First-principles data

Ta6Nb5Ir in Immm, no. 71 / r²SCAN / G: 59.9 GPa / modulus of elasticity: 164 GPa / Poisson's ratio (μ): 0.37 / mass density: 13.7 g cm⁻³ / bulk modulus −V(∂P/∂V): 206 GPa / universal anisotropy index A^U: 0.15
Na3P3O6N3H3·H2O in C2, no. 5 / r²SCAN / longitudinal piezoelectric e constant maximised over direction: 0.11 C/m2 / largest longitudinal piezoelectric modulus d: 2.2 pC/N / maximum shear piezoelectric charge constant: 4.9 pC/N / hydrostatic charge coefficient dh (absolute value): 0.4 pC/N / effective g33 along the optimum direction: 47.3 mV m/N / maximum k_t²: 0.3 %
YZrAs in I4/mmm, no. 139, (001) face, outermost layer Y, subsurface As / r²SCAN / displacement of surface yttrium atoms away from the middle of the slab: -0.11 Å
Li3RuO4 in P2/c, no. 13 / r²SCAN and HSE06 / ion-clamped dielectric constant: 4.75 / ionic permittivity: 14.9 / refraction index: 2.18 / n_max − n_min: 0.365 / below-gap reflectance: 0.138 / electronic contribution to the polarizability: 9.41 Å³ per formula unit